crystal, space group, functional, wavenumber of the strongest IR band [1/cm], maximum IR mode intensity [km/mol per formula unit], volume-normalised total infrared band strength [km/mol per Å³], strength of the most intense infrared absorption line normalised to the summed strength of all lines [%], ω_max(Γ) without LO-TO splitting [1/cm]
tetragonal Sr4BiNTe, I4mm, r2SCAN+rVV10, 313, 2551, 19.63, 59, 317